Computed values

Ga6C3N2 (R-3m) was studied in HSE06, where its cell volume V (hexagonal axes) equals 399.3 Å³ and its number of formula units Z equals 3.

Al2TlCAs (P4mm) was studied in revTPSS, where its unit cell volume equals 102.5 Å³ and its number of formula units Z equals 1.